{"compound": "Ca4RuIr2", "space_group": "C2/m", "method": "r2SCAN", "absorption of a small sphere in water (400 to 700 nm) [μm²/μm³]": 9.6, "absorption of a small sphere in water (700 to 1350 nm) [μm²/μm³]": 4.5}
{"compound": "amorphous Y0.6Ga0.4O0.91N0.39 on 4H-SiC", "method": "dielectric-dependent PBE0", "remark": "a learned potential made the glass", "calculated insulator gap [eV]": 3.809}
{"compound": "HfZrCu", "space_group": "P4/mmm", "method": "r2SCAN", "mean Bader charge (Cu) [e]": -1.24}
{"compound": "C8H8DyNO9", "space_group": "P-1", "method": "r²SCAN+rVV10", "mean Bader charge (N) [e]": -1.36, "mean Bader charge (H) [e]": 0.42, "mean Bader charge (Dy) [e]": 2.32, "mean Bader charge (C) [e]": 0.89, "mean Bader charge (O) [e]": -1.27}
{"compound": "strontium tungstate (SrWO4)", "space_group": "P4/nbm", "system": "substitutional samarium impurity at the strontium site", "method": "r²SCAN with HSE06 band edges", "remark": "further charges may be stable; 4f levels left out", "transition level above valence band (+1/0) [eV]": 4.23, "transition level below conduction band (+1/0) [eV]": 1.11}
{"compound": "Al3PtTiW", "space_group": "Amm2", "method": "HISS", "density of states within about 0.2 eV of the Fermi level [states/eV per atom]": 0.213}
{"compound": "KSb2", "space_group": "C2/m", "system": "hole carriers", "method": "HSE06+SOC", "highest power factor over relaxation time (300 K) [×10¹⁰ W/(m K² s)]": 22, "highest power factor over relaxation time (600 K) [×10¹⁰ W/(m K² s)]": 39, "highest power factor over relaxation time (900 K) [×10¹⁰ W/(m K² s)]": 49}
{"compound": "BiSeI", "space_group": "Pnma", "method": "r²SCAN+rVV10", "distance to the next valence band [eV]": 0.00}
{"compound": "Ge2Pd7Sc", "space_group": "I4/mmm", "method": "r2SCAN", "reflectance (450 nm) [%]": 57, "reflectance (550 nm) [%]": 58, "reflectance (633 nm) [%]": 56, "reflectance (650 nm) [%]": 56}
{"compound": "CoFe7", "space_group": "Immm", "method": "r2SCAN", "field gradient Vzz (Co) [×10²¹ V/m²]": 0.99, "field gradient's asymmetry (Co)": 0.64, "quadrupole coupling size (Co) [MHz]": 10.1, "highest NQR line (Co) [MHz]": 2.06}
{"compound": "Ge3O9Sb2", "space_group": "P63/m", "method": "r²SCAN+rVV10", "remark": "without LO-TO splitting", "highest zone-center phonon [cm⁻¹]": 909}
{"compound": "Mg5Ag4", "space_group": "I4/mmm", "method": "r2SCAN", "colour CIELAB (L*)": 87, "colour CIELAB (a*)": 0.00, "colour CIELAB (b*)": -6, "colour CIELAB (C*)": 6}
{"compound": "NbVW4", "space_group": "P4/mmm", "method": "r2SCAN", "nearest neighbours (V–W) [Å]": 2.70, "nearest neighbours (W–W) [Å]": 2.72, "nearest neighbours (Nb–W) [Å]": 2.78}
{"compound": "B10Rh14Sr5", "space_group": "Fmmm", "system": "(105) facet", "method": "r2SCAN", "work function [eV]": 3.21}
{"compound": "C4H4F3LiO6S", "space_group": "P21/c", "method": "r²SCAN+rVV10", "calculated band gap [eV]": 6.78}
{"compound": "ordered Mg0.5Cd0.5O", "space_group": "Cm", "system": "substitutional nitrogen impurity at the oxygen site, 2a site at x = 0.31, y = 0, z = 0.46, growth conditions giving the lowest defect formation energy", "method": "r²SCAN with HSE06 band edges", "formation energy with Fermi level in mid gap [eV]": 3.33}
{"compound": "Fm-3m Co2MnSn(111) on P63/mmc GaS(0001)", "method": "r²SCAN+rVV10 with HSE06 band edges", "remark": "this method failed a lab check: a barrier's change between two metals on one substrate", "electron barrier [eV]": 0.451, "hole barrier [eV]": 1.83}
{"compound": "Ba8In8O19", "space_group": "Cm", "system": "substitutional carbon impurity at the oxygen site, 4b (0.28, 0.39, 0.22)", "method": "r²SCAN with HSE06 band edges", "transition level below conduction band (+4/+3) [eV]": 2.14, "transition level above valence band (+3/+2) [eV]": 0.98, "transition level below conduction band (+3/+2) [eV]": 1.53, "transition level above valence band (+2/+1) [eV]": 1.58, "transition level below conduction band (+2/+1) [eV]": 0.93}
{"compound": "Ag2GaInO4", "space_group": "P-3m1", "system": "evaluated at temperature T = 600 K", "method": "r2SCAN", "median free path (heat carriers) [nm]": 18, "median speed (heat carriers) [km/s]": 3.1, "median lifetime (heat carriers) [ps]": 5.2}
{"compound": "CuO4Tc", "space_group": "P-1", "method": "r2SCAN", "density [g/cm³]": 5.88, "energy above competing phases [meV/atom]": 22, "cohesive energy [eV/atom]": 4.85}
{"compound": "AlInS3", "space_group": "Cmc21", "method": "r2SCAN", "powder d [pm/V]": 3.97, "largest d with pump and harmonic polarised alike [pm/V]": 9.61, "Miller ratio [pm/V]": 0.032}
{"compound": "CSi6Sn", "space_group": "P-42m", "method": "MACE-MPA-0 (machine-learned potential)", "volume [Å³ per atom]": 18.8}
{"compound": "GaN/GaScO3 interface", "method": "r²SCAN with hybrid band edges", "remark": "a learned potential made the glass", "hole barrier [eV]": 1.043}
{"compound": "K2O7Se2", "space_group": "C2/c", "method": "r2SCAN", "calculated band gap [eV]": 4.03}
{"compound": "SnHfSSe3", "space_group": "P3m1", "method": "r²SCAN+D3(BJ)", "remark": "without LO-TO splitting", "highest zone-center phonon [cm⁻¹]": 326}
{"compound": "CdH6IrLi", "space_group": "F-43m", "method": "HSE06", "formation energy [eV per atom]": -0.30}
{"compound": "Ti2Ru3Al", "space_group": "P4/mmm", "system": "+2.4% biaxial strain in the (001) plane", "method": "r²SCAN+SOC", "calculated band gap [eV]": 0.00}
{"compound": "NaGdRe4O16·4H2O", "space_group": "P-4n2", "method": "r2SCAN", "electron effective mass [electron masses]": 44.00}
{"compound": "Ag2AlGaS4", "space_group": "I-4", "system": "electron carriers", "method": "r²SCAN+SOC", "Seebeck coefficient at 300 K (doping 1e+18 per cm³) [μV/K]": -300, "Seebeck coefficient at 300 K (doping 1e+19 per cm³) [μV/K]": -126, "Seebeck coefficient at 300 K (doping 1e+20 per cm³) [μV/K]": -34}
{"compound": "Mg4Rh2SnSi", "space_group": "P-6m2", "method": "r2SCAN", "resistivity times mean free path along worst axis [×10⁻¹⁶ Ω m²]": 91.0}
{"compound": "TaNi4Ir", "space_group": "F-43m", "method": "r2SCAN", "nearest neighbours (Ni–Ni) [Å]": 2.31, "nearest neighbours (Ni–Ir) [Å]": 2.73, "nearest neighbours (Ta–Ni) [Å]": 2.74}
{"compound": "W3MoSe4S4", "space_group": "P-6m2", "method": "r²SCAN+rVV10 and r²SCAN", "remark": "signs depend on the cell's orientation", "piezoelectric strain coefficient (d22) [pC/N]": -0.2}